Calculated properties

Compound & Space group & Functional & Result \\
\hline
CaAgZn & C2/m, monoclinic & r2SCAN & G-modulus 17 GPa; Young's modulus of elasticity 47 GPa \\
Ti₄GeN₃ & P6₃/mmc, hexagonal & r2SCAN & average on-site harmonic force constant for titanium 218 N/m; average on-site harmonic force constant for germanium 119 N/m; average on-site harmonic force constant for nitrogen 241 N/m \\